Computed values

With r2SCAN+rVV10, we obtain for SnSbBS4(100) surface (P21) (outermost layer half a plane of S, subsurface B, from the bulk band edges) a surface EA of 4.05 eV.
Calculations on YBiSe3 (R3m) with r2SCAN+rVV10 yield a d_NN(Y–Se) of 2.76 Å and a d_NN(Bi–Se) of 2.83 Å.